DFT (r2SCAN) predicts that tetragonal Ca2Ir4InGe3 [P-4m2, no. 115] has a 11 component of the elastic stiffness tensor in Voigt notation of 189 GPa, a 12 component of the elastic stiffness tensor in Voigt notation of 106 GPa, a 13 component of the elastic stiffness tensor in Voigt notation of 120 GPa, a 33 component of the elastic stiffness tensor in Voigt notation of 208 GPa, a 44 component of the elastic stiffness tensor in Voigt notation of 38.8 GPa and a 66 component of the elastic stiffness tensor in Voigt notation of 65.1 GPa.
DFT (r2SCAN) predicts that hexagonal BaSr4InAl5 [P-6m2, no. 187] has a 11 component of the elastic stiffness tensor in Voigt notation of 63.6 GPa, a 12 component of the elastic stiffness tensor in Voigt notation of 17.8 GPa, a 13 component of the elastic stiffness tensor in Voigt notation of 20.9 GPa, a 33 component of the elastic stiffness tensor in Voigt notation of 61.1 GPa and a 44 component of the elastic stiffness tensor in Voigt notation of 17.9 GPa.
r2SCAN+rVV10 gives monoclinic PdAuTe4 [P2/m, no. 10] a 11 component of the elastic stiffness tensor in Voigt notation of 55.0 GPa, a 12 component of the elastic stiffness tensor in Voigt notation of 35.5 GPa, a 13 component of the elastic stiffness tensor in Voigt notation of 15.4 GPa, a 22 component of the elastic stiffness tensor in Voigt notation of 130 GPa, a 23 component of the elastic stiffness tensor in Voigt notation of 26.9 GPa and a 33 component of the elastic stiffness tensor in Voigt notation of 58.9 GPa.
DFT (r2SCAN) gives monoclinic Ti4TaMn [C2/m, no. 12] a 11 component of the elastic stiffness tensor in Voigt notation of 257 GPa, a 12 component of the elastic stiffness tensor in Voigt notation of 117 GPa, a 13 component of the elastic stiffness tensor in Voigt notation of 95.4 GPa, a 22 component of the elastic stiffness tensor in Voigt notation of 238 GPa, a 23 component of the elastic stiffness tensor in Voigt notation of 97.5 GPa and a 33 component of the elastic stiffness tensor in Voigt notation of 247 GPa.
DFT (r2SCAN) gives Be2PH [Pm] a 44 component of the elastic stiffness tensor in Voigt notation of 57.0 GPa, a 55 component of the elastic stiffness tensor in Voigt notation of 41.0 GPa, a 66 component of the elastic stiffness tensor in Voigt notation of 84.4 GPa, a 15 component of the elastic stiffness tensor in Voigt notation of -14.7 GPa, a 25 component of the elastic stiffness tensor in Voigt notation of 3.3 GPa and a 35 component of the elastic stiffness tensor in Voigt notation of -10.6 GPa.
DFT (r2SCAN) predicts that tetragonal Ta5VMo4 [P4/mmm, no. 123] has a 11 component of the elastic stiffness tensor in Voigt notation of 352 GPa, a 12 component of the elastic stiffness tensor in Voigt notation of 133 GPa, a 13 component of the elastic stiffness tensor in Voigt notation of 148 GPa, a 33 component of the elastic stiffness tensor in Voigt notation of 325 GPa, a 44 component of the elastic stiffness tensor in Voigt notation of 53.9 GPa and a 66 component of the elastic stiffness tensor in Voigt notation of 61.8 GPa.
DFT (r2SCAN) predicts that orthorhombic MgH4C4O6 [I222, no. 23] has a 44 component of the elastic stiffness tensor in Voigt notation of 29.9 GPa, a 55 component of the elastic stiffness tensor in Voigt notation of 30.0 GPa and a 66 component of the elastic stiffness tensor in Voigt notation of 34.6 GPa.
r2SCAN+rVV10 gives CoPtS4 [P2/m] a 46 component of the elastic stiffness tensor in Voigt notation of -10.9 GPa.
DFT (r2SCAN) gives hexagonal LaPdCu [P-6m2, no. 187] a 11 component of the elastic stiffness tensor in Voigt notation of 122 GPa, a 12 component of the elastic stiffness tensor in Voigt notation of 104 GPa, a 13 component of the elastic stiffness tensor in Voigt notation of 59.1 GPa, a 33 component of the elastic stiffness tensor in Voigt notation of 89.2 GPa and a 44 component of the elastic stiffness tensor in Voigt notation of 20.1 GPa.
DFT (r2SCAN) gives monoclinic Mg2Au3Al2 [C2/m, no. 12] a 46 component of the elastic stiffness tensor in Voigt notation of -9.3 GPa.
DFT (r2SCAN) gives VMn2NiP2 [Pmc21] a 44 component of the elastic stiffness tensor in Voigt notation of 88.7 GPa, a 55 component of the elastic stiffness tensor in Voigt notation of 103 GPa and a 66 component of the elastic stiffness tensor in Voigt notation of 112 GPa.
DFT (r2SCAN) gives monoclinic La2IrZn2 [C2/m, no. 12] a 11 component of the elastic stiffness tensor in Voigt notation of 76.0 GPa, a 12 component of the elastic stiffness tensor in Voigt notation of 54.4 GPa, a 13 component of the elastic stiffness tensor in Voigt notation of 41.1 GPa, a 22 component of the elastic stiffness tensor in Voigt notation of 94.2 GPa, a 23 component of the elastic stiffness tensor in Voigt notation of 55.9 GPa and a 33 component of the elastic stiffness tensor in Voigt notation of 98.2 GPa.